r²SCAN run on niobium boride Nb₇B₂ (Cmmm) finished: cell volume V = 271.4 Å³, number of atoms in the cell = 18, volume per atom = 15.08 Å³
HSE06 run on cesium gold iodide Cs₃Au₂I (Immm) finished: conventional cell volume (Z = 2) = 657.4 Å³, volume per atom = 54.79 Å³
r²SCAN run on yttrium mercury silicide Y₁₆HgSi₃₁ (Fmm2) finished: cell volume (192 atoms) = 3706 Å³
PET-OMAD-S (machine-learned potential) run on double perovskite Sr2AlTaO6 (Fm-3m) finished: conventional cell volume = 469.3 Å³, number of atoms in the cell = 40
PBE run on chalcopyrite AgGaSe2 (I-42d) finished: conventional cell volume (Z = 4) = 411.7 Å³
PET-OMat-S (machine-learned potential) run on tantalum niobium tungsten carbide TaNbW₂C₂ (Pm) finished: unit cell volume = 80.05 Å³, number of formula units Z = 1, volume per atom = 13.34 Å³
HSE06 run on CaAgAsS4 (C2) finished: volume of the conventional unit cell (42 atoms) = 1124 Å³, volume per atom = 26.76 Å³
r²SCAN run on indium gallium vanadium oxide In₃GaV₄O₁₆ (C2) finished: unit cell volume = 513.6 Å³, number of atoms in the cell = 48, volume per atom = 10.70 Å³